Within DFT-r2SCAN, Sr3Au3Si [C2/m] is found to have a Bader volume averaged over Sr sites of 20.6 Å³, a Bader volume averaged over Au sites of 35.6 Å³ and a Bader volume averaged over Si sites of 24.7 Å³.
Within AM05, ordered Mg0.8Zn0.2O [R-3m] is found to have an enthalpy of formation of -2.49 eV per atom.
La8P3Te4Se [R-3m] was studied in r2SCAN+rVV10, where its Drude plasma energy ħΩ_p equals 2.75 eV, its rms electron group velocity at E_F equals 4.64 ×10⁵ m/s, its interconnect figure of merit ρλ equals 32.5 ×10⁻¹⁶ Ω m², its smallest principal plasma frequency equals 2.11 eV, its maximum Drude plasma frequency equals 3.03 eV and its resistivity–mean free path product along the best axis equals 27.7 ×10⁻¹⁶ Ω m².
Cu3Co(OH)6Cl2 [P21] was studied in r2SCAN+U, where its theoretical bandgap equals 1.41 eV.
Within DFT-r2SCAN, CaMg9Zn2 [I41/amd] (remark: metallic, and in good metals electrons carry most of the heat) is found to have a Pugh's ratio B/G of 1.37, a longitudinal sound velocity of 5.78 km s⁻¹, a transverse speed of sound of 3.51 km s⁻¹, a Debye velocity of 3.88 km s⁻¹, a θ_Debye of 409 K and a minimum lattice thermal conductivity of 0.89 W/mK.
Within r2SCAN+rVV10, Al2ZrS5 [P-3m1] is found to have a mean atomic volume of 22.0 Å³/atom.
Within r2SCAN, from the Fermi surface, MnCo3Si4 [R3] is found to have an average unscreened plasma frequency of 0.58 eV.
amorphous Ge44Se36S20 was studied in r2SCAN+rVV10 (remark: a learned potential made the glass), where its density equals 4.150 g cm⁻³, its E equals 25.344 GPa, its ⟨CN⟩ equals 2.867, its mean nearest-neighbour bond distance equals 2.403 angstrom and its ΔE_form equals -0.172 eV per atom.
La2Re2O7 [Fd-3m] was studied in DFT-r2SCAN, where its net spin moment equals 0.00 μB/atom.
Within r2SCAN+rVV10, Tl3NpTi2Te6 [C2/m] is found to have an enthalpy of formation of -0.75 eV per atom.
SrCa2CuF8 [P-1] was studied in DFT-r2SCAN, where its net spin moment equals 0.08 μB/atom.
Within r2SCAN+rVV10, the Fm-3m NaCl(110)/Ia-3 Pr2O3(110) interface is found to have a work of separation per unit area of 0.866 J m⁻², a shortest interatomic distance across the interface of 2.24 angstrom and a dipole-induced potential shift at the interface of 1.15 eV.
Within DFT-r2SCAN, BaMg2IrZn [P4/mmm] is found to have a minimum iridium–zinc bond distance d_min of 2.50 angstrom, a minimum magnesium–iridium bond distance d_min of 2.52 angstrom and a minimum barium–magnesium bond distance d_min of 3.55 angstrom.
Interstitial Au (Au_i) diffusion in 4H-silicon carbide (singly negative) was studied in CCSD(T) embedded in RPA+ (remark: The region's orbitals weren't clearly set apart from the rest in both structures, so the two regions may not be alike; this method missed its lab check), where its hopping barrier within the (0 0 1) plane equals 1.62 eV.
TaWMo [I4mm] was studied in DFT-r2SCAN, where its imaginary part of the dielectric constant due to interband transitions at 0.5 eV equals 35, its imaginary part of the dielectric constant due to interband transitions at 0.75 eV equals 35, its imaginary part of the dielectric constant due to interband transitions at 1 eV equals 41, its imaginary part of the dielectric constant due to interband transitions at 1.25 eV equals 35, its imaginary part of the dielectric constant due to interband transitions at 1.5 eV equals 29 and its imaginary part of the dielectric constant due to interband transitions at 2 eV equals 23.
Within DFT-r2SCAN, CoMoN2 [P63/mmc] (without spin polarization) is found to have a shear modulus G of 186 GPa and an E of 472 GPa.